DFT results

| crystal | space group | case | theory | remark | result |
|---|---|---|---|---|---|
| CuSn | P6/mmm | - | SOGGA | - | frequency of the lowest Γ-point optical mode (negative values denote imaginary frequencies) 28.38 1/cm |
| CsLaSSe | R3m | - | RPA@r²SCAN | - | formation energy per atom -2.1 eV/atom |
| bilayer with SbI₃ on top of HfSSe | - | - | r²SCAN+rVV10 with HSE06 band edges | this method failed a lab check: barrier for holes | valence band offset (HfSSe relative to SbI₃) 0.265 eV |
| Ag₅Ni₃ | P2/m | - | PBEsol | without LO-TO splitting | highest optical phonon frequency at Γ 253 1/cm |
| Y₂AgAuO₄ | P-6m2 | - | r2SCAN | - | slope of Eg versus pressure 12.3 meV/GPa; calculated volumetric deformation potential of the energy gap -1.44 eV; modulus of hydrostatic compression 117 GPa |
| YAlF₆ | Fm-3m | -1.5% biaxial strain parallel to (001) | r2SCAN | - | frequency of the lowest Γ-point optical mode (negative values denote imaginary frequencies) -82.67 1/cm; orientationally averaged electronic relative permittivity εr,∞ 1.896; static refractive index n(0) averaged over directions 1.377; refractive index difference ne − no 0.002 |
| LaAu₃Ge | Cm | - | r2SCAN | - | Ge 4s electron count per atom (filled states) 1.5; barycentre of the filled part of the Ge 4s band referenced to the Fermi energy -9.13 eV; Ge 4p electron count per atom (filled states) 3.2; barycentre of the filled part of the Ge 4p band referenced to the Fermi energy -3.55 eV |
| La₂Rh₄CuP₃ | P-4m2 | - | r2SCAN | - | plasma energy ħω_p 3.05 eV; Fermi-surface rms average of vF 3.83 ×10⁵ m/s; λ × ρ0 21.7 ×10⁻¹⁶ Ω m²; ħω_p,min 1.98 eV; largest principal plasma frequency 3.46 eV; ρ0λ along the best axis 16.6 ×10⁻¹⁶ Ω m² |
| Be₂SnGeAs₄ | I-4 | Al incorporated on the Sn sublattice | HSE06 | - | transition level ε(0/1−) measured from the VBM 0.03 eV; transition level ε(0/1−) measured down from the CBM 1.28 eV |
| Mg₂Ge₃O₈ | P6₃mc | neutral Li interstitial, 26 atoms/cell | vdW-DF3-opt2 | - | calculated largest eigenvalue gap in the neighborhood of the Fermi level 2.445 eV; calculated energy gap between occupied and unoccupied states 0.000 eV |
| (C₄H₄N₂)(C₆H₂O₂F₄) | P-1 | - | r²SCAN+rVV10 | - | elastic shear modulus 7.9 GPa; E-modulus 20.2 GPa; Poisson's ratio 0.28; calculated density 1.82 g/cm^3; modulus of hydrostatic compression 14.5 GPa; universal elastic anisotropy (AU) 4.3 |
| C₂H₁₂GaN₂O₁₁P₃ | Cc | - | r²SCAN+rVV10 | - | EFG Vzz (Ga) -1.11 ×10²¹ V/m²; Ga quadrupolar asymmetry parameter ηQ 0.99; Ga quadrupolar coupling constant CQ (absolute value) 4.57 MHz; highest zero-field quadrupole resonance frequency of the Ga nuclei 2.64 MHz |
| AsSeCl | P3m1 | +1.5% biaxial strain parallel to (0001) | r²SCAN+D4 | - | volume 25 Å^3/atom |
| Hg₂PdF₆ | P4₂/mnm | - | r2SCAN | - | energy above hull (E_hull) 44 meV/atom; atomization energy per atom 2.65 eV/atom; calculated density 7.27 g/cm^3; E_form (SOC) -1.489 eV/atom |
| Zr₂Te₄O₁₁Br₂ | P-1 | - | r²SCAN+rVV10 shifted to the HSE06 gap | - | direct-transition absorption onset at α = 1 × 10⁴ cm⁻¹ 4.00 eV; calculated absorption onset energy minus bandgap 0.35 eV; direct-transition absorption onset at α = 10 × 10⁴ cm⁻¹ 4.16 eV; absorption coefficient at 589 nm from direct transitions 0.00 per μm; ideal solar cell efficiency for a 0.5 μm thick absorber with direct absorption only 0.1 % |
| LaTmS₃ | Pnma | - | r2SCAN | - | conduction-band effective mass 0.48 m₀ |
| ZrNbAg₁₂Sb₂ | I4/mmm | keeping the ZrNbPd₁₂Sb₂ lattice | PBEsol | - | elastic modulus C33 276.4 GPa; elastic modulus C44 79.97 GPa; isotropic Poisson ratio (VRH) 0.415 |
| AgAsBr4 | C2/c | - | r²SCAN+rVV10 | - | energy above hull (E_hull) 24 meV/atom; atomization energy per atom 2.47 eV/atom; calculated density 4.96 g/cm^3 |
| Mn3CuN | P-4m2 | - | r2SCAN | - | formation energy per atom -0.3 eV/atom |
| YFePt₆ | P4/mmm | - | r2SCAN | - | DOS at the Fermi level (SOC included) 0.64 per eV per atom; cohesive energy Ec including the spin-orbit interaction 5.57 eV/atom |
| BaMnCuAs2 | I-4m2 | - | r2SCAN | - | formation energy per atom -0.8 eV/atom |
| GaPSe2S2 | P1 | - | r²SCAN and r²SCAN+rVV10 | - | static dielectric constant ε0 9 |
| Nb₂WFe | P4/mmm | - | r2SCAN | - | Fermi-level density of states 0.71 per eV per atom |
| ordered Mg₀.₇₅Hg₀.₂₅S | P-43m | - | r2SCAN | signs depend on the cell's orientation | Pockels tensor component r41 (electronic part) -1.46 pm/V |
| interstitial O at the Si₀.₅Ge₀.₅/Ge(001) interface | - | impurity sheet density 1.55×10¹⁴ cm⁻² | r2SCAN | the alloy is an ordered stand-in | energy of an interstitial in bulk Ge relative to the main interface site 1.78 eV; interstitial site energy at the interface, referenced to the main interface site 0.00 eV; energy of the interstitial configuration in the interior of the Si₀.₅Ge₀.₅ layer, measured from the primary interface site 0.00 eV |
| BaCoF₅ | C2/m | - | r²SCAN+U shifted to the HSE06 gap | - | refractive index at 589 nm for light polarized at 50° to a 1.60; refractive index along the b axis at 589 nm 1.61; RI at 589 nm (30° from the c axis) 1.72 |
| Ca₃Hf₂Ge | Pmmn | - | r2SCAN | - | calculated density 5.00 g/cm^3; energy relative to competing phases 67 meV/atom; atomization energy per atom 4.10 eV/atom; D(EF) 0.65 per eV per atom |
| TaCuCo4 | F-43m | - | r2SCAN | - | calculated density 11.02 g/cm^3; mean NN distance 2.472 Å; lattice constant a 6.615 Å; average of the 16 shortest interatomic distances from the Cu site 2.773 Å |
| CuAu₉In₂ | P4/mmm | - | r2SCAN | - | DOS at the Fermi level (SOC included) 0.31 per eV per atom |
| Zn₂Si₂SbAs₃ | C2 | at a temperature of 600 K | r2SCAN | - | 50% quantile of the κL-weighted phonon frequency distribution 45 1/cm; 90% quantile of the κL-weighted phonon frequency distribution 100 1/cm |
| BaMgAu₂Zn | - | film, in (100) orientation,, approx. thickness 9 Å, Pd instead of the outermost Au | HISS | - | calculated band gap 0.0 eV |
| Sr₂PdAuGa₄ | Amm2 | - | r2SCAN | - | EFG Vzz (Pd) 4.48 ×10²¹ V/m²; Pd quadrupolar asymmetry parameter ηQ 0.63; Pd quadrupolar coupling constant CQ (absolute value) 71.5 MHz; highest zero-field quadrupole resonance frequency of the Pd nuclei 20.1 MHz |